Simulation summary

Si-I, substitutional bismuth neighboring oxygen in an interstitial position by HSE06 -> binding energy for E$_F$ at the VBM (energy released on pairing) -0.05 eV, binding energy for E$_F$ at midgap (energy released on pairing) -0.05 eV, binding energy for E$_F$ at the CBM (energy released on pairing) -0.09 eV, binding energy for neutral defects (energy released on pairing) -0.09 eV
tetragonal AgGaTe$_2$ [I-42d], gallium antisite on the tellurium site by r2SCAN+rVV10 with HSE06 band edges (remark: further charges may be stable) -> ZPL (e⁻ capture at q = 0) 0.75 eV, avg. phonon energy (e⁻ capture at q = 0) 15 meV
trigonal FePdSbO$_6$ [P-31c] by r2SCAN+U -> AFM–PM transition temperature T$_N$ 45 K, T$_{ord}$ (mean field) 61 K, θ$_{CW}$ -79 K, magnon bandwidth 7.1 meV, maximum spin-wave velocity 4.7 km/s, minimum spin-wave velocity 3.3 km/s
trigonal NaZnCrCl$_6$ [P-31c] by r2SCAN+U -> V$_{zz}$(Cl) -11.2 ×10²¹ V/m², EFG asymmetry parameter η at the Cl site 0.74, absolute value of the nuclear quadrupole coupling constant of chlorine 22.2 MHz, frequency of the uppermost Cl NQR line 12.1 MHz
In$_{0.74}$Hf$_{0.26}$O$_{1.63}$ glass by r2SCAN with HSE06's shift (remark: a learned potential made the glass) -> refractive index at a wavelength of 633 nm 2.101
PbCuP2O7 [P21/c] by r2SCAN+U -> E$_{hull}$ 0.0 meV atom⁻¹, crystallographic density D$_x$ 5.28 g/cm3, formation energy per atom including spin-orbit coupling -2.061 eV/atom
monoclinic CaTeO$_3$ [P2$_1$] by r²SCAN -> max. principal κ$_L$ (300 K, BTE, r2SCAN) 1.27 W/mK
monoclinic (SF$_6$)(F$_2$) [C2/m] by r2SCAN+rVV10 -> cell volume per atom 12.8 Å³ per atom
Y5Ir4Ge10 [P4/mbm] by r²SCAN -> single-crystal elastic constant C11 230 GPa, single-crystal elastic constant C12 72.3 GPa, single-crystal elastic constant C13 80.5 GPa, single-crystal elastic constant C33 211 GPa, single-crystal elastic constant C44 45.0 GPa, single-crystal elastic constant C66 71.0 GPa
Y3O2(SeO3)2Cl [Pnma] by r2SCAN + SOC -> valence-band spin splitting 0.00 meV, valence-band spin-splitting constant 0.00 eV Å, SOC-induced conduction-band spin splitting 0.00 meV, conduction band spin splitting parameter α$_c$ 0.00 eV Å
La2Sb2TeS [P4mm], 121Sb Mössbauer spectrum by r2SCAN+rVV10 -> Sb isomer shift relative to InSb -1.04 mm/s, nuclear quadrupole coupling constant of antimony 19.75 mm/s, V$_{zz}$(Sb) -45.0 ×10²¹ V/m², EFG asymmetry parameter η at the Sb site 0.01
monoclinic MgZnSe$_2$ [Cm], zinc monovacancy, site 2a at 0.75 0 0.25, in the growth that favours it most by r2SCAN+rVV10 with HSE06 band edges -> formation energy at the VBM for charge state +2 1.54 eV, formation energy at the VBM for charge state 0 2.69 eV, formation energy at the VBM for charge state -1 3.00 eV, formation energy at the VBM for charge state -2 4.61 eV
rhombohedral Sr$_2$NBr [R-3m], at 300 K by r²SCAN -> 100 × F$_{cubic}$/F$_{harmonic}$ at classical thermal displacements 17, 4ph percentage of the scattering rate of heat-carrying modes 11, percentage of κ$_{lat}$ carried by phonon coherences 4
CdWF6 [C2/m] by HSE06 -> calculated band gap 2.08 eV
tetragonal YMg$_2$Ga$_2$ [I4/mmm] by r²SCAN -> bare Drude plasma energy 4.40 eV, minimum principal-axis bare plasma energy ħω_p,min 4.10 eV, ħω of the lowest plasmon 13.15 eV, −Re(ε)/Im(ε) at a wavelength of 633 nm 0.49, solar energy absorption of an opaque layer 38 %, visible light transmittance of a 10 nm film 29 %
RuCo3Al4 [P4/mmm] by WC -> density of states within about 0.2 eV of the Fermi energy 0.389 states/eV per atom